Task: estimate the PBEsol+DMFT result for the VCo$_3$Ga$_2$(110) surface (space group P4/mmm, No. 123) (5.7-Å-thick slab).
Answer: Sommerfeld coefficient γ 43.608 mJ/(mol K²)

Task: estimate the PBEsol+DMFT result for ZrCr$_2$Se$_8$ (space group P$\bar{3}$m1, No. 164) (in the unit cell of ZrMo$_2$Se$_8$).
Answer: Sommerfeld coefficient γ 5.38 mJ/(mol K²)

Task: estimate the PBEsol+DMFT result for Ta$_2$MoGe$_2$Si$_4$ (space group C2, No. 5).
Answer: Sommerfeld coefficient γ 6.120 mJ/(mol K²)

Q: What does PBEsol+DMFT give for SmCo₂P₂ (space group I4/mmm, No. 139) (-1.6% uniaxial strain along [001])?
A: The Sommerfeld coefficient γ is 33.075 mJ/(mol K²).

Task: estimate the PBEsol+DMFT result for K2HfRuO6 (space group Fm-3m) (on the lattice of K2NbRuO6).
Answer: Sommerfeld coefficient γ 30.62 mJ/(mol K²)

Task: estimate the PBEsol+DMFT result for Ni3Sb4 (space group C2/m) (at 5 GPa).
Answer: Sommerfeld coefficient γ 8.295 mJ/(mol K²)

Q: What does PBEsol+DMFT give for CoCu6Al (space group R-3m)?
A: The Sommerfeld coefficient γ is 65.416 mJ/(mol K²).

Q: What does PBEsol+DMFT give for NiSnSb$_2$ (space group P3m1, No. 156)?
A: The Sommerfeld coefficient γ is 5.952 mJ/(mol K²).